Calculated properties

Q: What does r2SCAN meta-GGA give for CsAsF6 (F-43m)?
A: The ΔHf is -2.64 eV/atom.

Q: What does DFT-LDA give for MoSi3C4 (P3m1, trigonal)?
A: The electronic density of states near the Fermi level (within about 0.2 eV) is 0.167 states/eV per atom.

Q: What does DFT (PBE) give for ThPt2Al2 (I4/mmm) (wavelength: 633, thickness: 10)?
A: The lowest principal plasma energy is 4.11 eV, the reflectivity R(λ = 633 nm) is 56 %, the −ε′/ε″ (633 nm) is 0.41, the CIELAB L* is 74, the red–green coordinate a* is 7 and the b* is 4.

Task: estimate the a learned potential, on a structure that the potential relaxed and DFT didn't result for La2PtSn (Amm2).
Answer: MLIP-relaxed volume (no DFT relaxation) 27.94 Å³ per atom, MLFF formation energy E_form of the MLFF-optimised structure without DFT re-optimisation -0.955 eV/atom and MLP-predicted formation energy with respect to competing phases for a structure relaxed by the MLP only, without DFT 73 meV atom⁻¹

Task: estimate the MACE-MPA-0 (machine-learned potential) result for LuTiTeO6 (P312, trigonal).
Answer: lowest Γ-point phonon frequency excluding acoustic modes (imaginary reported as negative) 89.44 cm^-1

Q: What does DFT (PBEsol) give for ordered Ta1.5Nb0.5C (P3m1, trigonal)?
A: The lowest Γ-point phonon frequency excluding acoustic modes (imaginary reported as negative) is 73.03 cm^-1.

Q: What does PBE+D3(BJ) give for CsCl-type MgAg (biaxial ε∥ = +4.5%, (001) plane) (remark: doubtful: the k-mesh, or the interpolation on it, may be too coarse; without LO-TO splitting)?
A: The highest phonon wavenumber at q = 0 (without LO–TO splitting) is 203 cm^-1.

Q: What does r2SCAN+U give for MnCrGeO6 (Pmn21, orthorhombic)?
A: The density ρ is 5.41 g/cm^3, the energy above the lowest-energy combination of other phases is 18 meV atom⁻¹ and the total DOS at the Fermi energy is 0.07 per eV per atom.

Q: What does an optimally tuned hybrid give for Li2AlO2F (P-3m1, trigonal)?
A: The calculated energy gap is 10.80 eV.

Q: What does r2SCAN+rVV10 give for zinc phosphorus triselenide (Zn2P2Se6) (C2/m, monoclinic)?
A: The density ρ is 4.82 g/cm^3, the energy above the lowest-energy combination of other phases is -12 meV atom⁻¹ and the energy of cohesion is 3.05 eV/atom.

Q: What does r2SCAN+rVV10 give for Li7ZnB3N6 (C2, monoclinic)?
A: The density ρ is 2.30 g/cm^3 and the energy of cohesion is 4.44 eV/atom.

Task: estimate the DFT (PBEsol) result for YAgSn (P63mc).
Answer: average volume per atom 22.9 Å³ per atom

Task: estimate the GW (G0W0@r2SCAN) result for K2NaInBi2 (Ibam) (start: r²SCAN).
Answer: calculated energy gap 0.84 eV

Task: estimate the DFT (PBEsol) result for B3N2As (I-4m2, tetragonal) (biaxial ε∥ = +1.6%, (001) plane).
Answer: Hill-averaged shear modulus GH 212.2 GPa, E_VRH 488.2 GPa, C11 510.2 GPa, C12 52.76 GPa and C13 122.6 GPa

Task: estimate the PET-MAD-S 1.6 (machine-learned potential) result for Cu2PdH2 (copper palladium hydride) (I4/mmm, tetragonal).
Answer: lowest Γ-point phonon frequency excluding acoustic modes (imaginary reported as negative) 108.1 cm^-1

Task: estimate the rev-vdW-DF2 result for the (01-12) facet of K2HfI6 (potassium hafnium iodide) (P-3, trigonal).
Answer: E_surf 0.14 J m⁻²

Q: What does PET-OMat-S (machine-learned potential) give for ordered Al0.5Ga0.5P (R3m, rhombohedral)?
A: The average volume per atom is 20.9 Å³ per atom.

Task: estimate the DFT (PBE) result for LiHSbNbO6 (R3) (remark: doubtful).
Answer: direction-averaged hole mass mh (harmonic mean) 2.071 mₑ

Task: estimate the r2SCAN+rVV10 result for Nowotny–Juza lithium zinc arsenide (at 8 GPa).
Answer: average volume per atom 15.3 Å³ per atom

Task: estimate the r2SCAN meta-GGA result for intermetallic HoTl2In5 (P4/mmm, tetragonal).
Answer: average volume per atom 26.4 Å³ per atom

Q: What does LAK give for a (100)-oriented ordered In0.6Ga0.4As surface (I-4m2, tetragonal) (8.5 Å thick layer)?
A: The calculated smallest valence-to-conduction band gap at the same k-point is 1.256 eV.

In the lab, YNbO4 (C2/c) shows an optical gap of 4.1 eV (absorbance spectrum).
Task: estimate the HSE06@PBE result for yttrium orthoniobate (YNbO4) (Imm2, orthorhombic).
Answer: calculated smallest valence-to-conduction band gap at the same k-point 5.972 eV

Task: estimate the PET-MAD-S 1.6 (machine-learned potential) result for ordered Mg0.75Zn0.25O (Pm-3m, cubic) (biaxial ε∥ = -3%, (001) plane).
Answer: average volume per atom 9.0 Å³ per atom

Q: What does r2SCAN+rVV10 give for LiBr·H2O (Pmma, orthorhombic)?
A: The static dielectric constant is 9.4.

Task: estimate the MEAM (force field) result for gamma-titanium monoaluminide (biaxial ε∥ = +3%, (001) plane).
Answer: lowest Γ-point phonon frequency excluding acoustic modes (imaginary reported as negative) 255.5 cm^-1

Q: What does r2SCAN+rVV10 give for InBi (P4/nmm)?
A: The density ρ is 8.82 g/cm^3, the energy above the lowest-energy combination of other phases is 12 meV atom⁻¹, the energy of cohesion is 2.62 eV/atom and the total DOS at the Fermi energy is 0.23 per eV per atom.

Q: What does r2SCAN meta-GGA give for Tb2RuIn (Fm-3m) (remark: 4f moments left out)?
A: The magnetic moment per atom is 0.00 μ_B/atom.

In experiments on PbSeO3 (P21/m), the density is 7.12 g/cm³ (molybdomenite, monoclinic, X-ray density).
Task: estimate the rev-vdW-DF2 result for molybdomenite (lead(II) selenite).
Answer: density ρ 6.94 g/cm^3 and energy above the lowest-energy combination of other phases -58 meV atom⁻¹

Q: What does r2SCAN meta-GGA give for HfNbGe2 (hafnium niobium germanide) (P4/mmm, tetragonal)?
A: The ρ0λ averaged over transport directions is 13.32 10⁻¹⁶ Ω m², the basal-plane ρλ is 14.51 10⁻¹⁶ Ω m², the ρ0 × λ (∥ c) is 11.45 10⁻¹⁶ Ω m², the Poisson's ratio (Voigt–Reuss–Hill average) is 0.303, the aggregate compressional wave velocity VP is 4.863 km/s and the polycrystalline shear wave velocity is 2.587 km/s.

Q: What does phonons alone in r2SCAN, at 300 K give for CsRuIrAs2 (cesium ruthenium iridium arsenide) (I-4m2, tetragonal)?
A: The electronic mean free path ℓ at room temperature calculated with r²SCAN is 15.2 nm.

Q: What does r2SCAN meta-GGA give for Mg2CuAsS (P3m1, trigonal)?
A: The density ρ is 3.47 g/cm^3, the energy above the lowest-energy combination of other phases is 63 meV atom⁻¹ and the energy of cohesion is 3.50 eV/atom.

Q: What does AFQMC on cohesion (with the RPA's size correction) give for Li2BaCaN2 (P-4m2)?
A: The E_coh (AFQMC) is 3.38 eV/atom and the ratio of the correlation contribution to the total cohesive energy is 53 %.